- Na2MgSe2 in Ibam: r2SCAN+rVV10 cell volume per atom 24.9 A^3/atom